DFT results

Calculations on CsZr12Si12Te8Se4I (Cmmm) with r2SCAN+rVV10 yield a unit-cell volume (76 atoms) of 1708 Å³.

Calculations on TaNbC (P3m1) with SevenNet-0 (machine-learned potential) yield a unit cell volume of 42.54 Å³ and a number of atoms in the cell of 3.

With optB86b-vdW, we obtain for Hf2RhAu3 (P4mm) a cell volume V of 106.1 Å³ and a number of atoms in the cell of 6.

Calculations on Pb4SSeTe2 (I4/mmm) with PBEsol yield a cell volume V (32 atoms) of 972.8 Å³ and a volume per atom of 30.40 Å³.

With vdW-DF3-opt2, we obtain for CuAg2VS3Se (Cm) a unit cell volume of 379.6 Å³, a number of atoms in the cell of 16 and a volume per atom of 23.72 Å³.

With PBEsol, we obtain for Ca3NF3 (P21/m) a unit cell volume (Z = 2) of 209.4 Å³ and a volume per atom of 14.96 Å³.

With LDA, we obtain for calcium peroxide (I4/mmm) a volume of the unit cell (6 atoms) of 67.71 Å³.

With r2SCAN+rVV10, we obtain for ThNiAsPo2 (Cmcm) a unit-cell volume (Z = 4) of 514.4 Å³ and a volume per atom of 25.72 Å³.